DFT results

Calculations on NiZnGe (F4̄3m) with a learned potential, quasi-harmonic to first order, on a structure that the potential relaxed and DFT didn't yield an orientationally averaged coefficient of linear thermal expansion α at 300 K from a machine-learned interatomic potential of 13.3 ×10⁻⁶ K⁻¹, a mean linear thermal expansion coefficient from 300 to 1000 K predicted by a machine-learning potential of 13.9 ×10⁻⁶ K⁻¹, a mean Grüneisen constant at 300 K using a machine-learned force field of 1.75, a (∂P/∂T)_V at 300 K from a machine-learned interatomic potential of 4.64 MPa/K, an axial thermal expansivity along a at T = 300 K using a machine-learned force field of 13.3 ×10⁻⁶ K⁻¹ and a linear thermal expansivity parallel to b at T = 300 K (machine-learned force field) of 13.3 ×10⁻⁶ K⁻¹.
With a learned potential, quasi-harmonic to first order, on a structure that the potential relaxed and DFT didn't, we obtain for YAl₆SiP₈ (P3m1) an orientationally averaged coefficient of linear thermal expansion α at 300 K from a machine-learned interatomic potential of 4.7 ×10⁻⁶ K⁻¹, a mean linear thermal expansion coefficient from 300 to 1000 K predicted by a machine-learning potential of 5.7 ×10⁻⁶ K⁻¹, a mean Grüneisen constant at 300 K using a machine-learned force field of 0.74, a (∂P/∂T)_V at 300 K from a machine-learned interatomic potential of 1.25 MPa/K, an axial thermal expansivity along a at T = 300 K using a machine-learned force field of 5.4 ×10⁻⁶ K⁻¹ and a linear thermal expansivity parallel to b at T = 300 K (machine-learned force field) of 5.4 ×10⁻⁶ K⁻¹.
With PET-OMAD, quasi-harmonic to first order, on a structure that the potential relaxed and DFT didn't, we obtain for HfCu₂Si₂ (I4/mmm) an orientationally averaged coefficient of linear thermal expansion α at 300 K from a machine-learned interatomic potential of 13.5 ×10⁻⁶ K⁻¹, an axial thermal expansivity along a at T = 300 K using a machine-learned force field of 12.9 ×10⁻⁶ K⁻¹ and a linear thermal expansivity parallel to b at T = 300 K (machine-learned force field) of 12.9 ×10⁻⁶ K⁻¹.
With PET-OMAD, quasi-harmonic to first order (on a structure that the potential relaxed and DFT didn't), we obtain for TiTaW₂ (Fm3̄m) an orientationally averaged coefficient of linear thermal expansion α at 300 K from a machine-learned interatomic potential of 6.9 ×10⁻⁶ K⁻¹, a mean linear thermal expansion coefficient from 300 to 1000 K predicted by a machine-learning potential of 7.1 ×10⁻⁶ K⁻¹, a mean Grüneisen constant at 300 K using a machine-learned force field of 1.73, an axial thermal expansivity along a at T = 300 K using a machine-learned force field of 6.9 ×10⁻⁶ K⁻¹, a linear thermal expansivity parallel to b at T = 300 K (machine-learned force field) of 6.9 ×10⁻⁶ K⁻¹ and a thermal expansion coefficient along the c axis at 300 K from a machine-learned potential of 6.9 ×10⁻⁶ K⁻¹.
With PET-MAD, quasi-harmonic to first order (on a structure that the potential relaxed and DFT didn't), we obtain for Th₂PtGe₂ (P3̄m1) an orientationally averaged coefficient of linear thermal expansion α at 300 K from a machine-learned interatomic potential of 9.8 ×10⁻⁶ K⁻¹, a mean linear thermal expansion coefficient from 300 to 1000 K predicted by a machine-learning potential of 10.0 ×10⁻⁶ K⁻¹, an axial thermal expansivity along a at T = 300 K using a machine-learned force field of 9.7 ×10⁻⁶ K⁻¹, a linear thermal expansivity parallel to b at T = 300 K (machine-learned force field) of 9.7 ×10⁻⁶ K⁻¹ and a thermal expansion coefficient along the c axis at 300 K from a machine-learned potential of 10.0 ×10⁻⁶ K⁻¹.
Calculations on NaPd₃TlS₂ (R3̄m) with PET-OMAD, quasi-harmonic to first order (on a structure that the potential relaxed and DFT didn't) yield an orientationally averaged coefficient of linear thermal expansion α at 300 K from a machine-learned interatomic potential of 18.2 ×10⁻⁶ K⁻¹, an axial thermal expansivity along a at T = 300 K using a machine-learned force field of 10.2 ×10⁻⁶ K⁻¹, a linear thermal expansivity parallel to b at T = 300 K (machine-learned force field) of 10.2 ×10⁻⁶ K⁻¹ and a thermal expansion coefficient along the c axis at 300 K from a machine-learned potential of 34.1 ×10⁻⁶ K⁻¹.
Calculations on Zr₁₁OsSb₄ (I422) with a learned potential, quasi-harmonic to first order, on a structure that the potential relaxed and DFT didn't yield an orientationally averaged coefficient of linear thermal expansion α at 300 K from a machine-learned interatomic potential of 8.8 ×10⁻⁶ K⁻¹, a mean linear thermal expansion coefficient from 300 to 1000 K predicted by a machine-learning potential of 9.0 ×10⁻⁶ K⁻¹, a mean Grüneisen constant at 300 K using a machine-learned force field of 1.67, a (∂P/∂T)_V at 300 K from a machine-learned interatomic potential of 3.07 MPa/K, an axial thermal expansivity along a at T = 300 K using a machine-learned force field of 8.0 ×10⁻⁶ K⁻¹ and a linear thermal expansivity parallel to b at T = 300 K (machine-learned force field) of 8.0 ×10⁻⁶ K⁻¹.
Calculations on Li4MgRh6Sb6 (Im-3m) with a learned potential, quasi-harmonic to first order, on a structure that the potential relaxed and DFT didn't yield an orientationally averaged coefficient of linear thermal expansion α at 300 K from a machine-learned interatomic potential of 11.3 ×10⁻⁶ K⁻¹, a mean linear thermal expansion coefficient from 300 to 1000 K predicted by a machine-learning potential of 12.0 ×10⁻⁶ K⁻¹, a mean Grüneisen constant at 300 K using a machine-learned force field of 1.37, a (∂P/∂T)_V at 300 K from a machine-learned interatomic potential of 2.89 MPa/K, an axial thermal expansivity along a at T = 300 K using a machine-learned force field of 11.3 ×10⁻⁶ K⁻¹ and a linear thermal expansivity parallel to b at T = 300 K (machine-learned force field) of 11.3 ×10⁻⁶ K⁻¹.
Calculations on Ca₄Rh₇P₆ (Im3̄m) with a learned potential, quasi-harmonic to first order, on a structure that the potential relaxed and DFT didn't yield an orientationally averaged coefficient of linear thermal expansion α at 300 K from a machine-learned interatomic potential of 11.4 ×10⁻⁶ K⁻¹, a mean linear thermal expansion coefficient from 300 to 1000 K predicted by a machine-learning potential of 12.2 ×10⁻⁶ K⁻¹, a mean Grüneisen constant at 300 K using a machine-learned force field of 1.93, a (∂P/∂T)_V at 300 K from a machine-learned interatomic potential of 4.58 MPa/K, an axial thermal expansivity along a at T = 300 K using a machine-learned force field of 11.4 ×10⁻⁶ K⁻¹ and a linear thermal expansivity parallel to b at T = 300 K (machine-learned force field) of 11.4 ×10⁻⁶ K⁻¹.
Calculations on Tl₂Ba₂O₃ (I2₁3) with a learned potential, quasi-harmonic to first order, on a structure that the potential relaxed and DFT didn't yield an orientationally averaged coefficient of linear thermal expansion α at 300 K from a machine-learned interatomic potential of 18.0 ×10⁻⁶ K⁻¹, a mean Grüneisen constant at 300 K using a machine-learned force field of 1.62, a (∂P/∂T)_V at 300 K from a machine-learned interatomic potential of 3.05 MPa/K, an axial thermal expansivity along a at T = 300 K using a machine-learned force field of 18.0 ×10⁻⁶ K⁻¹, a linear thermal expansivity parallel to b at T = 300 K (machine-learned force field) of 18.0 ×10⁻⁶ K⁻¹ and a thermal expansion coefficient along the c axis at 300 K from a machine-learned potential of 18.0 ×10⁻⁶ K⁻¹.
Calculations on La₂MgRu (Fm3̄m) with a learned potential, quasi-harmonic to first order, on a structure that the potential relaxed and DFT didn't yield an orientationally averaged coefficient of linear thermal expansion α at 300 K from a machine-learned interatomic potential of 9.4 ×10⁻⁶ K⁻¹, a mean linear thermal expansion coefficient from 300 to 1000 K predicted by a machine-learning potential of 9.6 ×10⁻⁶ K⁻¹, a mean Grüneisen constant at 300 K using a machine-learned force field of 1.13, a (∂P/∂T)_V at 300 K from a machine-learned interatomic potential of 1.78 MPa/K, an axial thermal expansivity along a at T = 300 K using a machine-learned force field of 9.4 ×10⁻⁶ K⁻¹ and a linear thermal expansivity parallel to b at T = 300 K (machine-learned force field) of 9.4 ×10⁻⁶ K⁻¹.
With a learned potential, quasi-harmonic to first order, on a structure that the potential relaxed and DFT didn't, we obtain for Zr5CSb3 (P63/mcm) an orientationally averaged coefficient of linear thermal expansion α at 300 K from a machine-learned interatomic potential of 8.7 ×10⁻⁶ K⁻¹, a mean linear thermal expansion coefficient from 300 to 1000 K predicted by a machine-learning potential of 9.1 ×10⁻⁶ K⁻¹, a mean Grüneisen constant at 300 K using a machine-learned force field of 1.74, a (∂P/∂T)_V at 300 K from a machine-learned interatomic potential of 3.39 MPa/K, an axial thermal expansivity along a at T = 300 K using a machine-learned force field of 6.6 ×10⁻⁶ K⁻¹ and a linear thermal expansivity parallel to b at T = 300 K (machine-learned force field) of 6.6 ×10⁻⁶ K⁻¹.